Formula & Space group & Functional & Mean electron effective mass [electron masses] \\
\hline
K3Ag3As2 & R-3m & DFT-r2SCAN & 0.35 \\